Calculated properties

compound  method  remark  result
amorphous In38Sn34W18Si10 oxide  r2SCAN+rVV10  a learned potential made the glass; this method failed its lab check; its conductivities tend to be low  Allen-Feldman thermal conductivity (100 K) 0.364 W/(m K); Allen-Feldman thermal conductivity (150 K) 0.473 W/(m K); Allen-Feldman thermal conductivity (200 K) 0.546 W/(m K); Allen-Feldman thermal conductivity (250 K) 0.597 W/(m K); Allen-Feldman thermal conductivity (400 K) 0.678 W/(m K); Allen-Feldman thermal conductivity (500 K) 0.704 W/(m K)
amorphous Ag25Sb25Te50  r2SCAN+rVV10  a learned potential made the glass; this method failed its lab check; its conductivities tend to be low  Allen-Feldman thermal conductivity (100 K) 0.164 W/(m K); Allen-Feldman thermal conductivity (150 K) 0.171 W/(m K); Allen-Feldman thermal conductivity (200 K) 0.174 W/(m K); Allen-Feldman thermal conductivity (250 K) 0.175 W/(m K); Allen-Feldman thermal conductivity (400 K) 0.177 W/(m K); Allen-Feldman thermal conductivity (500 K) 0.177 W/(m K)
amorphous 35.1Ta2O5-25.7BaO-23TiO2-16.2WO3 (mol%)  r2SCAN+rVV10  a learned potential made the glass; this method failed its lab check; its conductivities tend to be low  Allen-Feldman thermal conductivity (600 K) 0.677 W/(m K)
amorphous 45SnO2-40ZnO-15WO3 (mol%)  r2SCAN+rVV10  a learned potential made the glass; this method failed its lab check; its conductivities tend to be low  Allen-Feldman thermal conductivity (600 K) 0.825 W/(m K)
amorphous Pb48Te52 oxide  r2SCAN+rVV10  a learned potential made the glass; this method failed its lab check; its conductivities tend to be low  Allen-Feldman thermal conductivity (600 K) 0.390 W/(m K)
amorphous Ge8Te42S50  r2SCAN+rVV10  a learned potential made the glass; this method failed its lab check; its conductivities tend to be low  Allen-Feldman thermal conductivity (100 K) 0.129 W/(m K); Allen-Feldman thermal conductivity (150 K) 0.136 W/(m K); Allen-Feldman thermal conductivity (200 K) 0.138 W/(m K); Allen-Feldman thermal conductivity (250 K) 0.140 W/(m K); Allen-Feldman thermal conductivity (400 K) 0.142 W/(m K); Allen-Feldman thermal conductivity (500 K) 0.142 W/(m K)
amorphous Si33C50N17 (mass density 2.460 g cm⁻³)  r2SCAN+rVV10  a learned potential made the glass; this method failed its lab check; its conductivities tend to be low  Allen-Feldman thermal conductivity (600 K) 1.39 W/(m K)
amorphous 48.8Al2O3-37.4SiO2-13.8Ta2O5 (mol%)  r2SCAN+rVV10  a learned potential made the glass; this method failed its lab check; its conductivities tend to be low  Allen-Feldman thermal conductivity (100 K) 0.400 W/(m K); Allen-Feldman thermal conductivity (150 K) 0.595 W/(m K); Allen-Feldman thermal conductivity (200 K) 0.740 W/(m K); Allen-Feldman thermal conductivity (250 K) 0.848 W/(m K); Allen-Feldman thermal conductivity (400 K) 1.03 W/(m K); Allen-Feldman thermal conductivity (500 K) 1.10 W/(m K)
amorphous Ge30As5Se65  r2SCAN+rVV10  a learned potential made the glass; this method failed its lab check; its conductivities tend to be low  Allen-Feldman thermal conductivity (600 K) 0.159 W/(m K)
amorphous C58Si42 at 2.582 g/cm³  r2SCAN+rVV10  a learned potential made the glass; this method failed its lab check; its conductivities tend to be low  Allen-Feldman thermal conductivity (100 K) 0.496 W/(m K); Allen-Feldman thermal conductivity (150 K) 0.786 W/(m K); Allen-Feldman thermal conductivity (200 K) 0.990 W/(m K); Allen-Feldman thermal conductivity (250 K) 1.13 W/(m K); Allen-Feldman thermal conductivity (400 K) 1.34 W/(m K); Allen-Feldman thermal conductivity (500 K) 1.40 W/(m K)
amorphous Si20C80 (mass density 3.101 g cm⁻³)  r2SCAN+rVV10  a learned potential made the glass; the glass is under strong stress; this method failed its lab check; its conductivities tend to be low  Allen-Feldman thermal conductivity (100 K) 0.426 W/(m K); Allen-Feldman thermal conductivity (150 K) 0.744 W/(m K); Allen-Feldman thermal conductivity (200 K) 1.02 W/(m K); Allen-Feldman thermal conductivity (250 K) 1.25 W/(m K); Allen-Feldman thermal conductivity (400 K) 1.70 W/(m K); Allen-Feldman thermal conductivity (500 K) 1.87 W/(m K)
amorphous Sb39Se40Te21  r2SCAN+rVV10  a learned potential made the glass; this method failed its lab check; its conductivities tend to be low  Allen-Feldman thermal conductivity (100 K) 0.158 W/(m K); Allen-Feldman thermal conductivity (150 K) 0.168 W/(m K); Allen-Feldman thermal conductivity (200 K) 0.172 W/(m K); Allen-Feldman thermal conductivity (250 K) 0.173 W/(m K); Allen-Feldman thermal conductivity (400 K) 0.175 W/(m K); Allen-Feldman thermal conductivity (500 K) 0.176 W/(m K)
amorphous 22.2Nb2O5-4.4Ta2O5-73.4TeO2 (mol%)  r2SCAN+rVV10  a learned potential made the glass; this method failed its lab check; its conductivities tend to be low  Allen-Feldman thermal conductivity (600 K) 0.709 W/(m K)
amorphous Si95Mg5 oxynitride with 16% N  r2SCAN+rVV10  a learned potential made the glass; the cells have voids; this method failed its lab check; its conductivities tend to be low  Allen-Feldman thermal conductivity (100 K) 0.440 W/(m K); Allen-Feldman thermal conductivity (150 K) 0.636 W/(m K); Allen-Feldman thermal conductivity (200 K) 0.776 W/(m K); Allen-Feldman thermal conductivity (250 K) 0.879 W/(m K); Allen-Feldman thermal conductivity (400 K) 1.07 W/(m K); Allen-Feldman thermal conductivity (500 K) 1.13 W/(m K)
amorphous As31Ge13Se56  r2SCAN+rVV10  a learned potential made the glass; this method failed its lab check; its conductivities tend to be low  Allen-Feldman thermal conductivity (600 K) 0.154 W/(m K)
amorphous As5Te49Se46  r2SCAN+rVV10  a learned potential made the glass; this method failed its lab check; its conductivities tend to be low  Allen-Feldman thermal conductivity (600 K) 0.138 W/(m K)
amorphous In15S85  r2SCAN+rVV10  a learned potential made the glass; this method failed its lab check; its conductivities tend to be low  Allen-Feldman thermal conductivity (100 K) 0.151 W/(m K); Allen-Feldman thermal conductivity (150 K) 0.165 W/(m K); Allen-Feldman thermal conductivity (200 K) 0.171 W/(m K); Allen-Feldman thermal conductivity (250 K) 0.175 W/(m K); Allen-Feldman thermal conductivity (400 K) 0.179 W/(m K); Allen-Feldman thermal conductivity (500 K) 0.180 W/(m K)
amorphous Ge26Se74  r2SCAN+rVV10  a learned potential made the glass; this method failed its lab check; its conductivities tend to be low  Allen-Feldman thermal conductivity (100 K) 0.123 W/(m K); Allen-Feldman thermal conductivity (150 K) 0.132 W/(m K); Allen-Feldman thermal conductivity (200 K) 0.137 W/(m K); Allen-Feldman thermal conductivity (250 K) 0.139 W/(m K); Allen-Feldman thermal conductivity (400 K) 0.142 W/(m K); Allen-Feldman thermal conductivity (500 K) 0.142 W/(m K)
amorphous 64.4SnO2-22.6ZnO-7.9Ga2O3-5.1Al2O3 (mol%)  r2SCAN+rVV10  a learned potential made the glass; this method failed its lab check; its conductivities tend to be low  Allen-Feldman thermal conductivity (600 K) 0.908 W/(m K)
amorphous 80SnO2·14GeO2·6ZnO  r2SCAN+rVV10  a learned potential made the glass; this method failed its lab check; its conductivities tend to be low  Allen-Feldman thermal conductivity (100 K) 0.417 W/(m K); Allen-Feldman thermal conductivity (150 K) 0.556 W/(m K); Allen-Feldman thermal conductivity (200 K) 0.653 W/(m K); Allen-Feldman thermal conductivity (250 K) 0.721 W/(m K); Allen-Feldman thermal conductivity (400 K) 0.828 W/(m K); Allen-Feldman thermal conductivity (500 K) 0.861 W/(m K)
amorphous Ta54Al29Ti17 oxide  r2SCAN+rVV10  a learned potential made the glass; this method failed its lab check; its conductivities tend to be low  Allen-Feldman thermal conductivity (100 K) 0.364 W/(m K); Allen-Feldman thermal conductivity (150 K) 0.512 W/(m K); Allen-Feldman thermal conductivity (200 K) 0.623 W/(m K); Allen-Feldman thermal conductivity (250 K) 0.706 W/(m K); Allen-Feldman thermal conductivity (400 K) 0.851 W/(m K); Allen-Feldman thermal conductivity (500 K) 0.900 W/(m K)
amorphous 77TiO2·23HfO2  r2SCAN+rVV10  a learned potential made the glass; this method failed its lab check; its conductivities tend to be low  Allen-Feldman thermal conductivity (600 K) 1.28 W/(m K)
amorphous Sb5Te8Se87  r2SCAN+rVV10  a learned potential made the glass; this method failed its lab check; its conductivities tend to be low  Allen-Feldman thermal conductivity (600 K) 0.134 W/(m K)
amorphous 35.7La2O3-57.1HfO2-7.1Bi2O3 (mol%)  r2SCAN+rVV10  a learned potential made the glass; this method failed its lab check; its conductivities tend to be low  Allen-Feldman thermal conductivity (600 K) 0.805 W/(m K)